Calculations on B2 Cd1 O6 Zr1 [R-3] with DFT (r2SCAN) yield an electron effective mass for density of states calculations of 0.81 m_e, a minimum directional electron effective mass of 0.86 m_e, a largest principal value of the conduction-band effective mass tensor of 0.87 m_e, an energy separation to the next conduction band at the CBM of 0.61 eV, a DOS effective mass md* for holes of 3.03 m_e and a lowest hole effective mass in any crystal direction of 1.10 m_e.

With r2SCAN+rVV10, we obtain for PbSb2O6-type strontium metaantimonate an electron effective mass for density of states calculations of 0.42 m_e, a minimum directional electron effective mass of 0.38 m_e, a largest principal value of the conduction-band effective mass tensor of 0.55 m_e, an energy separation to the next conduction band at the CBM of 3.00 eV, a DOS effective mass md* for holes of 8.24 m_e and a lowest hole effective mass in any crystal direction of 2.85 m_e.